Computed values

| crystal | symmetry | case | theory | remark | formation energy [eV/atom] |
|---|---|---|---|---|---|
| NaLi2PuCl8 | P-1, #2 | - | r2SCAN+rVV10 | - | -1.89 |
| Ti3S5Se | Cm, #8 | - | HSE06 | doubtful: it includes the strain energy of another functional's geometry | -1.44 |
| Nb3Mo5 | Imm2, #44 | - | r²SCAN | - | -0.11 |
| K2As3 | Fmmm, #69 | - | r2SCAN+rVV10 | - | -0.53 |
| ZrGe0.9Si0.1O4 | I41/a, #88 | random solid solution | r²SCAN | - | -2.85 |
| C16H28CoN10O10 | P-1, #2 | - | r2SCAN+rVV10 | - | -0.41 |
| CaCu2O4 | Pmna, #53 | - | r²SCAN | - | -1.46 |
| MgAu2Sn | Cmcm, #63 | - | r²SCAN | - | -0.33 |